[r2SCAN+U] orthorhombic BiMn2O6P (space group Pnma): V/N = 13.2 Å³ per atom